Calculated properties

At the perturbation theory (r2SCAN) level, AgBaTe3Y (space group Cmcm, No. 63) shows an electronic permittivity, as AMSET was given it of 7.9. According to perturbation theory (r2SCAN), Bi2GeTe4 (space group R-3m, No. 166) (temperature: 600, bands: hse06, carriers: holes, doping: 19) has an electronic permittivity, as AMSET was given it of 29.4.